Within r2SCAN, harmonic, at constant volume, ScCuBe4 [Cmmm] is found to have a harmonic heat capacity at 298 K by r2SCAN of 111.6 J/(mol K).
tetragonal K2Sr(OH)2Se·6H2O [P4mm] was studied in r2SCAN+rVV10, harmonic, at constant volume, where its harmonic heat capacity at 298 K by r2SCAN equals 348 J/(mol K).
cubic Rb4(N3)3I [Im-3] was studied in r2SCAN+rVV10, harmonic, at constant volume, where its harmonic heat capacity at 298 K by r2SCAN equals 267 J/(mol K).
TmIr3B2 [P6/mmm] was studied in r2SCAN, harmonic, at constant volume, where its harmonic heat capacity at 298 K by r2SCAN equals 129.6 J/(mol K).
Within r2SCAN, harmonic, at constant volume, orthorhombic Ba2PdRhN2 [Pmmm] is found to have a harmonic heat capacity at 298 K by r2SCAN of 129.0 J/(mol K).
Within r2SCAN, harmonic, at constant volume, BaPtHI [R3m] (element: Ba) is found to have a harmonic heat capacity at 298 K by r2SCAN of 81.6 J/(mol K).
tetragonal LiCuSe [P4/nmm] (element: Cu) was studied in r2SCAN, harmonic, at constant volume, where its harmonic heat capacity at 298 K by r2SCAN equals 70.5 J/(mol K).
B8Se6S9 [P63/m] was studied in r2SCAN+rVV10, harmonic, at constant volume, where its harmonic heat capacity at 298 K by r2SCAN equals 426 J/(mol K).
Within r2SCAN+rVV10, harmonic, at constant volume, tetragonal RbTlSe2 [I4/mcm] (element: Rb) is found to have a harmonic heat capacity at 298 K by r2SCAN of 97.2 J/(mol K).
Within r2SCAN+rVV10, harmonic, at constant volume, monoclinic Rh3Te4 [C2/m] (element: Te) is found to have a harmonic heat capacity at 298 K by r2SCAN of 165.9 J/(mol K).
Within r2SCAN, harmonic, at constant volume, tetragonal BaIn2Al2 [I4/mmm] is found to have a harmonic heat capacity at 298 K by r2SCAN of 118.5 J/(mol K).
Within r2SCAN+rVV10, harmonic, at constant volume, orthorhombic Ca2PbSnSe4 [Cmmm] is found to have a harmonic heat capacity at 298 K by r2SCAN of 193.6 J/(mol K).